Simulation summary

Formula, Symmetry, Method, Result
tetragonal TiNbV, #129, r2SCAN, unit cell volume 99.66 Å³; number of atoms in the cell 6
rock-salt LaSe, -, MACE-MPA-0 (machine-learned potential), conventional cell volume 227.1 Å³; number of atoms in the cell 8
CdI2-type SiS2, #164, LDA, unit cell volume 52.17 Å³; number of formula units Z 1
orthorhombic Ra2Sc2O5, #46, r2SCAN, unit-cell volume 610.2 Å³; number of formula units Z 4